First-principles data

At the r2SCAN+rVV10 level, Tl$_2$TcI$_4$Br$_2$ [C2/m] shows a magnitude of C$_Q$(Br) of 216 MHz and a highest nuclear quadrupole resonance frequency of bromine of 108 MHz.
At the r2SCAN+U+rVV10 level, V$_3$O$_7$ [Pmmn] (for T = 600 K) shows a phonon frequency at 50% of cumulative κ$_{lat}$ (grain size 100 nm) of 92 cm-1 and a phonon frequency at 90% of cumulative κ$_{lat}$ (grain size 100 nm) of 500 cm-1.
According to r2SCAN+rVV10, Cs$_5$Nb$_2$S$_4$Br$_9$ [Immm] has a modulus of elasticity in shear of 7.3 GPa, a Young's modulus of 19.0 GPa, a Poisson ratio (ν) of 0.30, a crystallographic density D$_x$ of 4.19 g/cc, a bulk modulus (K) of 15.8 GPa and an A^U of 1.1.
At the DFT (r2SCAN) level, AgZn$_2$WO$_6$ [P1] (for T = 300 K) shows a median mean free path of heat carriers of 18 nm, a median phonon group velocity (heat-carrying modes) of 2.2 km/s and a thermal-conductivity-weighted median phonon lifetime of 7.5 ps.